Computed values

We ran DFT-r2SCAN on Ir6Ga3Sn2B2 [P-62m, hexagonal] and found that its daylight through a 10 nm film is 32 %, its width of hyperbolic range is 0.00 eV and its mean interband ε2 from 800 to 2500 nm is 33.